Computed values

We ran CHGNet 0.3.0 (machine-learned potential) on Pb3 S1 Se2 (P-3m1) and found that its unit-cell volume is 174.5 Å³ and its number of atoms in the cell is 6.